First-principles data

PtAgAu (P3m1, no. 156); r2SCAN; reflectance (450 nm) 56 %; reflectance (550 nm) 64 %; reflectance (633 nm) 67 %; reflectance (650 nm) 67 %
Th2Cu4GaSi3 (P-4m2, no. 115); r2SCAN; reflectance (450 nm) 51 %; reflectance (550 nm) 54 %; reflectance (633 nm) 53 %; reflectance (650 nm) 52 %
CoGe4 (P3121); r2SCAN; reflectance (450 nm) 63 %; reflectance (550 nm) 63 %; reflectance (633 nm) 62 %; reflectance (650 nm) 62 %
SrPt3In3 (P63/m, no. 176); r2SCAN; reflectance (450 nm) 50 %; reflectance (550 nm) 55 %; reflectance (633 nm) 61 %; reflectance (650 nm) 62 %
Ca3Au4Sb2 (C2/m, no. 12); r2SCAN; reflectance (450 nm) 54 %; reflectance (550 nm) 55 %; reflectance (633 nm) 52 %; reflectance (650 nm) 50 %
HfNiPdZn (I-4m2); r2SCAN; reflectance (450 nm) 53 %; reflectance (550 nm) 53 %; reflectance (633 nm) 55 %; reflectance (650 nm) 55 %
La2Pt8B (Amm2, no. 38); r2SCAN; reflectance (450 nm) 54 %; reflectance (550 nm) 59 %; reflectance (633 nm) 62 %; reflectance (650 nm) 62 %
BaSr3Cu (Pm-3m, no. 221); r2SCAN; reflectance (450 nm) 44 %; reflectance (550 nm) 70 %; reflectance (633 nm) 64 %; reflectance (650 nm) 62 %
CeMg3 (Fm-3m, no. 225); r2SCAN; reflectance (450 nm) 60 %; reflectance (550 nm) 58 %; reflectance (633 nm) 60 %; reflectance (650 nm) 60 %
Ba4ONF2 (P2/m, no. 10); r2SCAN; reflectance (450 nm) 11 %; reflectance (550 nm) 7 %; reflectance (633 nm) 3 %; reflectance (650 nm) 3 %
C14 TbMg2; r2SCAN; reflectance (450 nm) 53 %; reflectance (550 nm) 47 %; reflectance (633 nm) 53 %; reflectance (650 nm) 54 %
Ca2Pt6Ge (C2/m, no. 12); r2SCAN; reflectance (450 nm) 53 %; reflectance (550 nm) 59 %; reflectance (633 nm) 65 %; reflectance (650 nm) 65 %
Mg3Pd2Zn3 (Cmcm, no. 63); r2SCAN; reflectance (450 nm) 60 %; reflectance (550 nm) 68 %; reflectance (633 nm) 80 %; reflectance (650 nm) 81 %
Mg3Ni2Ag (P4/mmm, no. 123); r2SCAN; reflectance (450 nm) 61 %; reflectance (550 nm) 55 %; reflectance (633 nm) 61 %; reflectance (650 nm) 63 %
Y2Zn3Ge4 (Cmce, no. 64); r2SCAN; reflectance (450 nm) 58 %; reflectance (550 nm) 58 %; reflectance (633 nm) 61 %; reflectance (650 nm) 61 %
CaYMgZn (F-43m, no. 216); r2SCAN; reflectance (450 nm) 49 %; reflectance (550 nm) 48 %; reflectance (633 nm) 47 %; reflectance (650 nm) 48 %
WPd6Al (P4/mmm, no. 123); r2SCAN; reflectance (450 nm) 64 %; reflectance (550 nm) 67 %; reflectance (633 nm) 61 %; reflectance (650 nm) 61 %
Pd4SbAs (Cmc21, no. 36); r2SCAN; reflectance (450 nm) 53 %; reflectance (550 nm) 56 %; reflectance (633 nm) 59 %; reflectance (650 nm) 60 %
YInBi2 (P4/mmm, no. 123); r2SCAN+rVV10; reflectance (450 nm) 59 %; reflectance (550 nm) 65 %; reflectance (633 nm) 68 %; reflectance (650 nm) 68 %
LaMgB (Cmcm, no. 63); r2SCAN; reflectance (450 nm) 53 %; reflectance (550 nm) 60 %; reflectance (633 nm) 61 %; reflectance (650 nm) 62 %
Sr3Ni2Si3 (Cmcm, no. 63); r2SCAN; reflectance (450 nm) 40 %; reflectance (550 nm) 40 %; reflectance (633 nm) 45 %; reflectance (650 nm) 45 %
MgZr2Al (P4/mmm, no. 123); r2SCAN; reflectance (450 nm) 50 %; reflectance (550 nm) 51 %; reflectance (633 nm) 52 %; reflectance (650 nm) 53 %
MgPt9In2 (P4/mmm, no. 123); r2SCAN; reflectance (450 nm) 60 %; reflectance (550 nm) 69 %; reflectance (633 nm) 63 %; reflectance (650 nm) 61 %
A15 trichromium silicide; r2SCAN; reflectance (450 nm) 62 %; reflectance (550 nm) 61 %; reflectance (633 nm) 62 %; reflectance (650 nm) 62 %